Computed values

Q: What does r2SCAN meta-GGA give for Mg<sub>3</sub>Sb<sub>2</sub> (magnesium antimonide) (P-4m2, no. 115)?
A: The magnetic moment per atom is 0.00 Bohr magnetons per atom.

Q: What does r2SCAN+rVV10 give for TiPoI<sub>8</sub> (C2, no. 5)?
A: The magnetic moment per atom is 0.00 Bohr magnetons per atom.

Q: What does r2SCAN meta-GGA give for KIO<sub>3</sub> (P6<sub>3</sub>, no. 173)?
A: The magnetic moment per atom is 0.00 Bohr magnetons per atom.

Q: What does r2SCAN meta-GGA give for K<sub>2</sub>Te<sub>3</sub> (potassium telluride) (C2/c, no. 15)?
A: The magnetic moment per atom is 0.00 Bohr magnetons per atom.

Task: estimate the r2SCAN meta-GGA result for GdHTe (P63/mmc).
Answer: magnetic moment per atom 0.00 Bohr magnetons per atom

Q: What does r2SCAN meta-GGA give for Cs<sub>3</sub>PdH (cesium palladium hydride) (Pm-3m, no. 221)?
A: The magnetic moment per atom is 0.00 Bohr magnetons per atom.

Task: estimate the r2SCAN+rVV10 result for BSeBr (Pm).
Answer: magnetic moment per atom 0.00 Bohr magnetons per atom

Task: estimate the r2SCAN+rVV10 result for K2S (P63/mmc).
Answer: magnetic moment per atom 0.00 Bohr magnetons per atom

Q: What does r2SCAN meta-GGA give for CsNbB<sub>2</sub>O<sub>6</sub> (Pmn2<sub>1</sub>, no. 31)?
A: The magnetic moment per atom is 0.00 Bohr magnetons per atom.

Task: estimate the DFT (PBE) result for Na<sub>3</sub>BS<sub>3</sub> (R-3c, no. 167).
Answer: magnetic moment per atom 0.00 Bohr magnetons per atom

Q: What does PBE+U give for AcFeO<sub>3</sub> (actinium iron oxide) (Pnma, no. 62)?
A: The magnetic moment per atom is 0.00 Bohr magnetons per atom.

Q: What does DFT (PBEsol) give for Sr<sub>5</sub>Ga<sub>5</sub>Si<sub>3</sub>H<sub>2</sub> (R3m, no. 160)?
A: The magnetic moment per atom is 0.00 Bohr magnetons per atom.

Q: What does DFT (PBE) give for intermetallic CeIr<sub>3</sub> (R-3m, no. 166)?
A: The magnetic moment per atom is 0.00 Bohr magnetons per atom.

Task: estimate the r2SCAN meta-GGA result for RbNb(PO4)2 (C2/c).
Answer: magnetic moment per atom 0.00 Bohr magnetons per atom

Q: What does r2SCAN+rVV10 give for KAgBeF<sub>4</sub> (potassium silver beryllium fluoride) (I-4, no. 82)?
A: The magnetic moment per atom is 0.00 Bohr magnetons per atom.

Q: What does DFT-LDA give for intermetallic CoRu (P4/mmm, no. 123) (remark: doubtful)?
A: The magnetic moment per atom is 0.00 Bohr magnetons per atom.

Q: What does DFT (PBE) give for KNO3 (Pccn)?
A: The magnetic moment per atom is 0.00 Bohr magnetons per atom.

Task: estimate the HSE06 hybrid DFT result for double perovskite Ba<sub>2</sub>NiMoO<sub>6</sub> (Fm-3m, no. 225).
Answer: magnetic moment per atom 0.00 Bohr magnetons per atom

Task: estimate the r2SCAN+U result for Y<sub>2</sub>MnFeO<sub>7</sub> (yttrium manganese iron oxide) (Imma, no. 74) (remark: the magnetic order is undecided).
Answer: magnetic moment per atom 0.09 Bohr magnetons per atom

Task: estimate the r2SCAN+rVV10 result for NaUO2(BO3) (Cm).
Answer: magnetic moment per atom 0.00 Bohr magnetons per atom

Task: estimate the DFT (PBE) result for intermetallic Ti<sub>5</sub>PtBi<sub>2</sub> (I4/mcm, no. 140).
Answer: magnetic moment per atom 0.10 Bohr magnetons per atom

Task: estimate the r2SCAN+U result for MgFe<sub>3</sub>B<sub>8</sub>O<sub>16</sub> (P-4, no. 81).
Answer: magnetic moment per atom 0.14 Bohr magnetons per atom

Q: What does DFT (PBE) give for YNb3O6 (P6322)?
A: The magnetic moment per atom is 0.00 Bohr magnetons per atom.

Task: estimate the DFT (PBE) result for orthorhombic HoCoO<sub>3</sub> (remark: 4f moments left out).
Answer: magnetic moment per atom 0.00 Bohr magnetons per atom